PtP2O6 (space group No. 53)
functional: r2SCAN
cohesive energy with SOC: 5.04 eV atom⁻¹

YCu3S3 (space group R-3)
functional: r2SCAN
mh* (ab plane): 0.56 m0
m*h,∥c: 1.4 m0

Ga2AlBP4 (space group P3m1), +3% biaxial strain in the (10-10) plane
functional: PET-MAD-S 1.6 (machine-learned potential)
lowest zone-center optical phonon frequency (negative if imaginary): 78.81 1/cm

ScAl2N3 (space group No. 31)
functional: r2SCAN
ρ_calc: 3.60 g/cm³
formation energy with respect to competing phases: 57 meV/atom
cohesive energy: 6.02 eV atom⁻¹